| Compound | Space group | Case | Theory | Wavenumber of the lowest-lying optical phonon at the Brillouin zone centre (negative if imaginary) [1/cm] |
|---|---|---|---|---|
| Mg2Hg2S3Se | R3m | -1% biaxial strain in the (11-20) plane | DFT-r2SCAN | 19.37 |
| Al$_6$Ga$_3$Hf$_2$Zr | Fmmm | -0.8% biaxial strain parallel to (001) | DFT-r2SCAN | 72.52 |
| CuHfLi$_3$Zn | R3m | - | DFT-PBEsol | 93.12 |
| CdMg$_3$O$_4$ | P-6m2 | - | AM05 | 115.7 |